First-principles data

r2SCAN+SOC predicts that hole carriers in rhombohedral As$_2$Cu$_4$Sr [R$\bar{3}$m, No. 166] (remark: The undoped crystal's own electrons and holes change the coefficient by 10 μV/K or more up to 10²¹ per cm³ at 300 K, up to 10²¹ at 600 K and up to 10²¹ at 900 K, and the second set's often at heavier doping and lower temperature too. Those values, of which some even have their sign reversed, hang on the overlap, and on giving electrons and holes the same relaxation time. r2SCAN can close a real gap. HSE06 gives these bands no gap) has a Seebeck coefficient (1e+18 cm⁻³ doping, 300 K) of -13 μV K⁻¹, a Seebeck coefficient (1e+19 cm⁻³ doping, 300 K) of -13 μV K⁻¹, a Seebeck coefficient (1e+20 cm⁻³ doping, 300 K) of -14 μV K⁻¹ and a Seebeck coefficient (1e+21 cm⁻³ doping, 300 K) of -10 μV K⁻¹. HSE06+SOC gives conduction electrons in orthorhombic BClN$_2$Sr$_2$ [Pnma, No. 62] a Seebeck coefficient (1e+18 cm⁻³ doping, 300 K) of -382 μV K⁻¹, a Seebeck coefficient (1e+19 cm⁻³ doping, 300 K) of -193 μV K⁻¹ and a Seebeck coefficient (1e+20 cm⁻³ doping, 300 K) of -58 μV K⁻¹. r2SCAN+SOC predicts that holes in Ag2S3 [Fdd2] (remark: The undoped crystal's own electrons and holes change the coefficient by 10 μV/K or more up to 10¹⁸ per cm³ at 900 K, and the second set's often at heavier doping and lower temperature too. Those values hang on the gap, and on giving electrons and holes the same relaxation time. r2SCAN usually makes a gap too narrow. HSE06 gives these bands a gap of 1.71 eV) has a Seebeck coefficient (1e+18 cm⁻³ doping, 300 K) of 430 μV K⁻¹, a Seebeck coefficient (1e+19 cm⁻³ doping, 300 K) of 237 μV K⁻¹ and a Seebeck coefficient (1e+20 cm⁻³ doping, 300 K) of 83 μV K⁻¹. r2SCAN+SOC gives hole carriers in orthorhombic ordered Sn$_{0.875}$Ge$_{0.125}$O$_2$ [Immm, No. 71] a Seebeck coefficient (1e+18 cm⁻³ doping, 300 K) of 549 μV K⁻¹, a Seebeck coefficient (1e+19 cm⁻³ doping, 300 K) of 352 μV K⁻¹, a Seebeck coefficient (1e+20 cm⁻³ doping, 300 K) of 168 μV K⁻¹ and a Seebeck coefficient (1e+21 cm⁻³ doping, 300 K) of 49 μV K⁻¹. HSE06+SOC predicts that hole carriers in glaserite-type K$_3$LuO$_8$V$_2$ has a Seebeck coefficient (1e+18 cm⁻³ doping, 300 K) of 767 μV K⁻¹, a Seebeck coefficient (1e+19 cm⁻³ doping, 300 K) of 569 μV K⁻¹, a Seebeck coefficient (1e+20 cm⁻³ doping, 300 K) of 370 μV K⁻¹ and a Seebeck coefficient (1e+21 cm⁻³ doping, 300 K) of 170 μV K⁻¹. HSE06+SOC predicts that holes in beta-RuP4 [P-1] has a Seebeck coefficient (1e+18 cm⁻³ doping, 300 K) of 591 μV K⁻¹, a Seebeck coefficient (1e+19 cm⁻³ doping, 300 K) of 395 μV K⁻¹, a Seebeck coefficient (1e+20 cm⁻³ doping, 300 K) of 215 μV K⁻¹ and a Seebeck coefficient (1e+21 cm⁻³ doping, 300 K) of 69 μV K⁻¹. HSE06+SOC predicts that conduction electrons in monoclinic C$_4$H$_{10}$CaN$_2$O$_{10}$ [C2/c, No. 15] (remark: The electrons are so heavy that they may hop rather than move in bands, which the calculation assumes) has a Seebeck coefficient (1e+18 cm⁻³ doping, 300 K) of -693 μV K⁻¹, a Seebeck coefficient (1e+19 cm⁻³ doping, 300 K) of -495 μV K⁻¹, a Seebeck coefficient (1e+20 cm⁻³ doping, 300 K) of -297 μV K⁻¹ and a Seebeck coefficient (1e+21 cm⁻³ doping, 300 K) of -100 μV K⁻¹. HSE06+SOC predicts that holes in ilmenite-type ZnSiO3 [R-3] has a Seebeck coefficient (1e+18 cm⁻³ doping, 300 K) of 749 μV K⁻¹, a Seebeck coefficient (1e+19 cm⁻³ doping, 300 K) of 551 μV K⁻¹, a Seebeck coefficient (1e+20 cm⁻³ doping, 300 K) of 354 μV K⁻¹ and a Seebeck coefficient (1e+21 cm⁻³ doping, 300 K) of 174 μV K⁻¹.